Calculated properties

Calculations on Zr2NiPd [Amm2] with r2SCAN yield an optical dielectric constant (real part, 633 nm) of 0.17 and an optical dielectric constant (imaginary part, 633 nm) of 19.
With r²SCAN+rVV10, we obtain for rhombohedral platinum telluride PtTe [R-3m] an optical dielectric constant (real part, 633 nm) of -4.0 and an optical dielectric constant (imaginary part, 633 nm) of 25.
With r2SCAN, we obtain for orthorhombic HfRhAl2 intermetallic [Cmcm] an optical dielectric constant (real part, 633 nm) of -1.3 and an optical dielectric constant (imaginary part, 633 nm) of 19.
With r2SCAN, we obtain for CrMn [Pm-3m] an optical dielectric constant (real part, 633 nm) of 5.1 and an optical dielectric constant (imaginary part, 633 nm) of 11.
Calculations on cubic nickel zinc phosphide Ni20Zn3P6 [Fm-3m] with r2SCAN yield an optical dielectric constant (real part, 633 nm) of -4.1 and an optical dielectric constant (imaginary part, 633 nm) of 16.
With r2SCAN, we obtain for tetragonal Ti3AuAl2 intermetallic [P4/mmm] an optical dielectric constant (real part, 633 nm) of 0.98 and an optical dielectric constant (imaginary part, 633 nm) of 18.
Calculations on orthorhombic Ba3ZnGa intermetallic [Cmcm] with r²SCAN+rVV10 yield an optical dielectric constant (real part, 633 nm) of -7.7 and an optical dielectric constant (imaginary part, 633 nm) of 15.
With r²SCAN+rVV10, we obtain for monoclinic SnSbSe3 [P2_1/m] an optical dielectric constant (real part, 633 nm) of 20 and an optical dielectric constant (imaginary part, 633 nm) of 20.
With r2SCAN, we obtain for orthorhombic TaNbAuZn intermetallic [Cmm2] an optical dielectric constant (real part, 633 nm) of -5.7 and an optical dielectric constant (imaginary part, 633 nm) of 23.
Calculations on monoclinic Ca2La2RhPt2 intermetallic [C2/m] with r2SCAN yield an optical dielectric constant (real part, 633 nm) of 2.4 and an optical dielectric constant (imaginary part, 633 nm) of 14.
With r2SCAN, we obtain for tetragonal yttrium iridium boride YIr4B4 [P4_2/n] an optical dielectric constant (real part, 633 nm) of 12 and an optical dielectric constant (imaginary part, 633 nm) of 18.
With r²SCAN+rVV10, we obtain for tetragonal lanthanum gallium telluride La2GaTe [P4/mmm] an optical dielectric constant (real part, 633 nm) of 0.82 and an optical dielectric constant (imaginary part, 633 nm) of 9.9.